DFT results

When the ZrSnGe<sub>2</sub>O<sub>7</sub>(100) surface (C2) (O termination above half a layer of O, Ge, half a layer of O and ZrSnO, from the bulk band edges) is calculated with r2SCAN, the conduction band minimum below the vacuum level is 2.47 eV.
When the Nb-V-Ru compound Nb<sub>4</sub>VRu (P4/mmm) is calculated with HSE06, the density of electronic states g(E) within roughly 0.4 eV on either side of the Fermi level is 0.713 states/eV per atom.
When a Cr atom occupying a Ge lattice site in Ag<sub>2</sub>HgGeS<sub>4</sub> (I-42m) is calculated with r²SCAN with HSE06 band edges, the ZPL position for electron capture by a center of charge +1 is 0.82 eV, the reorganisation energy λ for electron capture by a centre of charge +1 is 0.19 eV, the average phonon energy ⟨ħω⟩ for electron trapping at a defect of charge +1 is 37 meV, the lower bound on the HR factor for electron capture at charge +1 is 5.1, the classical activation energy for non-radiative electron capture by a centre of charge +1 is 0.53 eV and the luminescence peak if a centre of charge +1 captures an electron radiatively is 0.63 eV.
We ran r2SCAN on yttrium platinum indium silicide (Y<sub>3</sub>PtIn<sub>3</sub>Si<sub>2</sub>) (P-62m) and found that its V<sub>zz</sub>(Si) is -3.79 ×10²¹ V/m² and its asymmetry parameter η of the Si EFG tensor is 0.00.
We ran r2SCAN on Mg<sub>3</sub>Ge<sub>9</sub>B<sub>36</sub>C (R3m) and found that its bulk modulus B<sub>0</sub> is 155 GPa.
When zinc zirconium nitride (ZnZr<sub>6</sub>N<sub>4</sub>) (Cmcm) is calculated with r2SCAN, the ratio of absorption cross-section to particle volume for a small sphere suspended in water at wavelengths of 400 to 700 nm is 19 μm²/μm³ and the ratio of absorption cross-section to particle volume for a small sphere suspended in water at wavelengths of 700 to 1350 nm is 4.8 μm²/μm³.
When the Ba-Sr-Al compound BaSr<sub>2</sub>Al<sub>5</sub> (P6<sub>3</sub>/mmc) is calculated with r2SCAN, the reflectance at 450 nm is 50 %, the reflectance at 550 nm is 54 %, the reflectance at 633 nm is 56 % and the reflectance at 650 nm is 56 %.
When Pb<sub>4</sub>Ge<sub>2</sub>S<sub>3</sub>Se<sub>3</sub> (C2/m) is calculated with HSE06, the mean atomic volume is 26.1 Å³ per atom.
We ran MACE-MPA-0 (machine-learned potential) on ordered Cd<sub>0.5</sub>Hg<sub>0.5</sub>S (R3m) and found that its lowest zone-center optical phonon frequency (negative if imaginary) is 23.18 1/cm.
We ran r2SCAN on the Ca-Pd-Au compound Ca<sub>4</sub>Pd<sub>3</sub>Au (P4/mmm) and found that its bulk modulus B<sub>0</sub> is 60 GPa.
When the Zn (10-10)/1L-MoSSe (Se side down) contact is calculated with r²SCAN+rVV10 with HSE06 band edges (remark: this method failed a lab check: a barrier's change between two contacts, against spectra), the φ<sub>Bn</sub> is 0.817 eV and the φ<sub>Bp</sub> is 1.13 eV.
We ran r2SCAN on scandium zirconium nitride (Sc<sub>8</sub>ZrN<sub>6</sub>) (R-3) and found that its reflectance at 450 nm is 35 %, its reflectance at 550 nm is 44 %, its reflectance at 633 nm is 51 % and its reflectance at 650 nm is 52 %.
We ran r2SCAN on Al on Hf's site next to Al on Hf's site in HfZrO4 (Pc) (an ordered alloy) (remark: the host may rearrange around Al_Hf–Al_Hf(0)) and found that its complex binding energy for (Al<sub>Hf</sub>-Al<sub>Hf</sub>)[0] formed from Al<sub>Hf</sub>[0] + Al<sub>Hf</sub>[0] (energy cost of separating the pair) is 1.05 eV.
We ran r2SCAN on Sc<sub>3</sub>ON<sub>2</sub> (Immm) and found that its visible light transmittance of a 10 nm film is 94 %, its width of the hyperbolic region is 0.00 eV and its mean ε2 over 800–2500 nm (interband only, no Drude term) is 1.4.
When chromium silicide (Cr<sub>4</sub>Si<sub>3</sub>) (Pna2<sub>1</sub>) is calculated with r2SCAN, the total magnetic moment per atom is 0.03 μB per atom.
We ran HSE06 on the Sr-Hg-In compound SrHgIn<sub>3</sub> (I4mm) and found that its heat of formation is -0.39 eV atom⁻¹.
We ran r2SCAN on AgZn4In (F-43m) and found that its optical dielectric constant (real part, 633 nm) is -38 and its imaginary part of the dielectric function at 633 nm is 25.
We ran r²SCAN+rVV10 on Tl<sub>5</sub>AsS<sub>4</sub>Cl<sub>2</sub> (Amm2) and found that its V<sub>zz</sub>(As) is -1.42 ×10²¹ V/m², its asymmetry parameter η of the As EFG tensor is 0.77, its magnitude of the As quadrupole coupling constant is 10.7 MHz, its highest nuclear quadrupole resonance frequency of arsenic is 5.85 MHz, its V<sub>zz</sub>(Cl) is -3.37 ×10²¹ V/m² and its asymmetry parameter η of the Cl EFG tensor is 0.07.
We ran r2SCAN on the Sc-Ni-Ga compound Sc<sub>6</sub>Ni<sub>16</sub>Ga<sub>7</sub> (Fm-3m) and found that its 4p orbital population per Ga atom (occupied states) is 2.8 and its occupied Ga 4p band centre relative to E<sub>F</sub> is -3.56 eV.
When a neutral vacant Sc site in ScHf<sub>3</sub>C<sub>2</sub>S<sub>2</sub> (P3m1) (Sc-rich) is calculated with r2SCAN, the formation enthalpy is 4.43 eV.
When hafnium chromium niobium carbide (HfCrNb<sub>2</sub>C<sub>4</sub>) (C2/m) (spins alternating (110) planes) is calculated with PBEsol, the density of electronic states g(E) within roughly 0.4 eV on either side of the Fermi level is 0.434 states/eV per atom, the largest atomic spin magnetic moment is 1.608 μ_B and the energy relative to the FM-initialized state is 57.66 meV per Cr atom.
When Y<sub>4</sub>NS<sub>2</sub> (R-3m) is calculated with r2SCAN, the ρ × λ (worst axis) is 71.9 ×10⁻¹⁶ Ω m².
We ran HSE06 on rubidium copper sulfide (RbCuS) (I4/mmm) (started as I4/mmm) and found that its computed VBM–CBM gap is 2.63 eV.
When platinum indium germanide (PtInGe) (C2/m) is calculated with r2SCAN, the width of the hyperbolic region is 0.00 eV and the mean ε2 over 800–2500 nm (interband only, no Drude term) is 23.